DFT results

Within r2SCAN+D3(BJ), InGa5S6 (Cm) is found to have a volume of the unit cell (24 atoms) of 533.6 Å³. Mo2GeSi3 (P4mm) was studied in GGA-PBEsol, where its cell volume V equals 82.15 Å³ and its number of formula units Z equals 1. LaPt2Ga (P63/mmc, hexagonal) was studied in r²SCAN, where its cell volume (8 atoms) equals 166.1 Å³. Within r²SCAN, CrPd5As (P4/mmm, tetragonal) is found to have a volume of the unit cell (7 atoms) of 108.9 Å³. Within PET-OMat-S (machine-learned potential), TaNbW2 (P2/m, monoclinic) is found to have a cell volume of 68.32 Å³ and a number of formula units Z of 1. Ca6BiPbN2 (Fm-3m, cubic) was studied in GGA-PBEsol, where its cell volume V (Z = 4) equals 913.4 Å³. Within r2SCAN+U, K2Co3V2O8(OH)2 (C2/m, monoclinic) is found to have a unit cell volume of 457.9 Å³ and a number of atoms in the cell of 38. SrLa (P-6m2) was studied in GGA-PBE, where its unit cell volume (Z = 1) equals 87.00 Å³. Within r²SCAN, ZrNb4 (I4/mmm, tetragonal) is found to have a unit cell volume of 189.7 Å³ and a number of formula units Z of 2. Na3Ba2SrP3 (Amm2, orthorhombic) was studied in r2SCAN+SOC, where its unit cell volume equals 493.7 Å³ and its number of formula units Z equals 2. Within r2SCAN+rVV10, NiTiTe4 (P2/c, monoclinic) is found to have a unit-cell volume of 309.4 Å³ and a number of atoms in the cell of 12. Within DFT-LDA, RePt9 (P-6m2) is found to have a volume of the unit cell (Z = 1) of 147.3 Å³.